DFT (r2SCAN) gives B2K3O6Pu [#12] a distance to the next valence band of its spin of 0.09 eV and a distance to the valence top of the other spin of 2.46 eV.
HSE06 with r2SCAN's spin-orbit shift predicts that 1L-MoSeTe/1L-MoxW1−xSe2 (x = 0.5) has a calculated lower sheet's gap of 1.759 eV and a calculated upper sheet's gap of 1.592 eV.
r2SCAN+rVV10 with HSE06 band edges gives the Rh (001)/GaN (11−20) interface an electron barrier of 1.61 eV.
DFT (r2SCAN) gives CNS2Zr4 [#164] a width of hyperbolic range of 0.00 eV and a mean interband ε2 from 800 to 2500 nm of 25.
DFT (r2SCAN) predicts that AsFO4Zr [#12] has a vibrational free energy (50 K) of 73 meV/atom, a vibrational free energy (100 K) of 72 meV/atom, a vibrational free energy (200 K) of 63 meV/atom, a vibrational free energy (298 K) of 47 meV/atom, a vibrational free energy (600 K) of -36 meV/atom and a vibrational free energy (1000 K) of -201 meV/atom.
DFT (r2SCAN) gives BaGeO6S [#2] a calculated band gap of 3.9 eV.
DFT (r2SCAN) gives CP2Te3Y6 [#12] a shear modulus of 53.6 GPa, a Young's modulus of 131 GPa, a Poisson ratio of 0.23, a density of 5.53 g/cm³, a hydrostatic bulk modulus of 79.9 GPa and a universal anisotropy index of 0.39.
r2SCAN shifted to the HSE06 gap predicts that double perovskite Ba2LuO6Sb has a refractive index at long wavelengths of 1.95, an electronic permittivity of 3.80, a refractive index at 589 nm of 1.98, a Abbe number of 46, an onset of direct absorption at 1 per μm of 5.65 eV and a calculated onset above band gap of 0.24 eV.
DFT (r2SCAN) gives GeMgO5Si [#15] a formation energy of -2.6 eV/atom.
DFT (r2SCAN) gives Sc3ZrC2Sb2 [P3m1] a colour CIELAB (L*) of 76, a colour CIELAB (a*) of 3, a colour CIELAB (b*) of 3 and a colour CIELAB (C*) of 4.
DFT (r2SCAN) gives AsBa2Pd6Si [#166] a mean Bader charge (Ba) of 1.33 e, a mean Bader charge (Pd) of -0.51 e, a mean Bader charge (Si) of 0.68 e and a mean Bader charge (As) of -0.31 e.
SCAN+rVV10 predicts that Cd2B [P-3m1] has a density of states within about 0.2 eV of the Fermi level of 0.282 states/eV per atom.
DD-RSH-CAM predicts that C vacancy in CsSeCN [Pnma] has a transition level above valence band (-1/-2) of 5.01 eV and a transition level below conduction band (-1/-2) of 1.57 eV.
hybrid DFT (HSE06) gives the strontium manganese oxide Sr6Mn5O15 [#155] a calculated band gap of 2.6 eV.
MACE-MPA-0 (machine-learned potential) predicts that the scandium zinc indium oxide ScZn3InO6 [#160] has a formation energy of -2.0 eV/atom.
r2SCAN with HSE06 band edges predicts that a nitrogen substitutional on oxygen in strontium dialuminate [#15] (8f lattice site located at 0.19, 0.45, 0.1) has a zero phonon line (electron capture at charge 0) of 3.33 eV, a relaxation energy (electron capture at charge 0) of 1.49 eV, a mean phonon energy (electron capture at charge 0) of 72 meV, a classical barrier to nonradiative capture (electron capture at charge 0) of 0.57 eV, an emission peak if radiative (electron capture at charge 0) of 1.85 eV and an emission width at 300 K (electron capture at charge 0) of 0.82 eV.
hybrid DFT (HSE06) gives the yttrium zirconium oxide Y2ZrO5 [#14] a calculated band gap of 5.5 eV.
HSE06 with spin–orbit coupling gives p-type carriers in barium hafnium tin oxide Ba2HfSnO6 [#225] a highest power factor over relaxation time (300 K) of 34 ×10¹⁰ W/(m K² s), a highest power factor over relaxation time (600 K) of 60 ×10¹⁰ W/(m K² s) and a highest power factor over relaxation time (900 K) of 75 ×10¹⁰ W/(m K² s).
DFT (r2SCAN) gives a neutral N vacancy in EuHfN2 [R-3m] (N-rich) a formation energy of 3.9 eV.
DFT (r2SCAN) gives the calcium aluminum ruthenium oxide Ca2AlRuO6 [#12] a Curie Weiss temperature of -272 K.
DFT (r2SCAN) predicts that Y5PtCu4 [P4/mmm] has an elastic constant (C11) of 133 GPa, an elastic constant (C12) of 56.6 GPa, an elastic constant (C13) of 56.0 GPa, an elastic constant (C33) of 130 GPa, an elastic constant (C44) of 36.8 GPa and an elastic constant (C66) of 37.9 GPa.
DFT (PBEsol) predicts that IrNiSi2 [Pmn21] (remark: without LO-TO splitting) has a highest zone-center phonon frequency of 482 cm-1.
r2SCAN+rVV10 predicts that C8H5LiO4 [#14] has an elastic constant (C46) of 16.6 GPa.
r2SCAN+rVV10 gives the rubidium bismuth indium iodide RbBiIn2I6 [#146] a volume of 46 Å³/atom.